{"formula": "LiMgIn", "sg": "P6_3/mmc, #194", "xc": "DFT-r2SCAN", "net magnetic moment [μB/formula unit]": 0.00}